Compound & Symmetry & Functional & Result \\
\hline
CaO6 & I-42d & r²SCAN & volume of the conventional unit cell (Z = 4) 420.8 Å³ \\
MgHfSi$_{2}$O$_{7}$ & #5 & PET-MAD-S 1.6 (machine-learned potential) & volume of the conventional unit cell (Z = 2) 251.1 Å³ \\
calcium gallium oxide (Ca$_{3}$Ga$_{2}$O$_{6}$) & #139 & PET-OMAD-S (machine-learned potential) & volume of the conventional unit cell 267.7 Å³; number of formula units Z 2 \\
LaNi$_{2}$AsN & #63 & MACE-MPA-0 (machine-learned potential) & volume of the conventional unit cell (20 atoms) 291.9 Å³; volume per atom 14.59 Å³ \\
copper tin arsenide (CuSnAs$_{2}$) & #122 & LDA & volume of the conventional unit cell (Z = 4) 367.4 Å³ \\
MgSiSb$_{2}$ & #33 & GGA-PBE & volume of the conventional unit cell (Z = 4) 503.0 Å³ \\
BaYAgTe3 & Cmcm & PET-OMat-S (machine-learned potential) & volume of the conventional unit cell 793.8 Å³; number of formula units Z 4; volume per atom 33.07 Å³ \\
indium nitride (InN) & #216 & rSCAN & volume of the conventional unit cell (8 atoms) 124.0 Å³ \\
HfSn$_{3}$Se$_{2}$S$_{6}$ & #12 & r²SCAN+rVV10 & volume of the conventional unit cell (24 atoms) 572.5 Å³; volume per atom 23.86 Å³ \\
Pu$_{2}$Rh$_{2}$In intermetallic & #127 & GGA-PBEsol & volume of the conventional unit cell (10 atoms) 201.6 Å³ \\
CaHgBi intermetallic & #216 & GGA-PBEsol & volume of the conventional unit cell (12 atoms) 364.0 Å³; volume per atom 30.33 Å³ \\
Mg$_{3}$Hg$_{3}$Se$_{5}$Te & #12 & r²SCAN & volume of the conventional unit cell (Z = 2) 559.3 Å³ \\
barium calcium oxide (Ba$_{3}$CaO$_{4}$) & #221 & GGA-PBEsol & volume of the conventional unit cell 155.7 Å³; number of formula units Z 1 \\
MgCo$_{2}$Pd$_{9}$ intermetallic & #139 & GGA-PBEsol & volume of the conventional unit cell 676.1 Å³; number of atoms in the cell 48; volume per atom 14.09 Å³ \\
AuHgS & C2/m & GGA-PBEsol & volume of the conventional unit cell (Z = 4) 284.0 Å³ \\
Ba$_{3}$SeTe$_{2}$ & #164 & r²SCAN & volume of the conventional unit cell 248.6 Å³; number of atoms in the cell 6 \\
Zn2GaAl3O8 & Cm & GGA-PBEsol & volume of the conventional unit cell (28 atoms) 281.8 Å³ \\
NaCu$_{3}$ZrTeSeS$_{2}$ & #8 & GGA-PBEsol & volume of the conventional unit cell (Z = 2) 388.0 Å³ \\
C15 PuRu$_{2}$ & - & SOGGA & volume of the conventional unit cell (Z = 8) 398.1 Å³; volume per atom 16.59 Å³ \\
L12 NbRh$_{3}$ & - & r²SCAN & volume of the conventional unit cell (Z = 1) 57.79 Å³; volume per atom 14.45 Å³ \\
KGeBrF$_{2}$ & #11 & r²SCAN+rVV10 & volume of the conventional unit cell 232.2 Å³; number of formula units Z 2 \\
Os$_{3}$Al$_{2}$ intermetallic & #139 & r²SCAN & volume of the conventional unit cell 135.7 Å³; number of atoms in the cell 10 \\
CuHg$_{2}$GaSeS$_{3}$ & #1 & PET-OMAD-S (machine-learned potential) & volume of the conventional unit cell (Z = 1) 178.1 Å³; volume per atom 22.26 Å³ \\
Sc$_{4}$SbS$_{2}$ & #63 & r²SCAN & volume of the conventional unit cell 571.5 Å³; number of formula units Z 4 \\